Simulation summary

Within r2SCAN, YPt2In in P63/mmc is found to have a root mean square Fermi speed of 0.54 ×10⁶ m/s, a coupling weighted logarithmic mean phonon energy of 10 meV, a coupling weighted root mean square phonon energy of 12 meV, a lambda times mean square phonon energy of 69 meV², a phonon energy below which half of lambda lies of 10 meV and a highest phonon energy of 23 meV.
NaCl-type LaSe was studied in r2SCAN, where its root mean square Fermi speed equals 0.69 ×10⁶ m/s, its coupling weighted logarithmic mean phonon energy equals 11 meV, its coupling weighted root mean square phonon energy equals 13 meV, its lambda times mean square phonon energy equals 74 meV², its phonon energy below which half of lambda lies equals 11 meV and its highest phonon energy equals 22 meV.
Within r2SCAN, copper arsenide (Cu2As) in P4/nmm, no. 129 is found to have a root mean square Fermi speed of 0.82 ×10⁶ m/s, a coupling weighted logarithmic mean phonon energy of 11 meV, a coupling weighted root mean square phonon energy of 14 meV, a lambda times mean square phonon energy of 85 meV², a phonon energy below which half of lambda lies of 12 meV and a highest phonon energy of 29 meV.
Within r2SCAN, ZrNiAl-type AlPdTb is found to have a root mean square Fermi speed of 0.42 ×10⁶ m/s, a coupling weighted logarithmic mean phonon energy of 12 meV, a coupling weighted root mean square phonon energy of 16 meV, a lambda times mean square phonon energy of 120 meV², a phonon energy below which half of lambda lies of 12 meV and a highest phonon energy of 38 meV.
Within r2SCAN, strontium ruthenium boride (SrRu2B2) in I4/mmm, no. 139 is found to have a root mean square Fermi speed of 0.30 ×10⁶ m/s, a coupling weighted logarithmic mean phonon energy of 21 meV, a coupling weighted root mean square phonon energy of 32 meV, a lambda times mean square phonon energy of 380 meV², a phonon energy below which half of lambda lies of 20 meV and a highest phonon energy of 88 meV.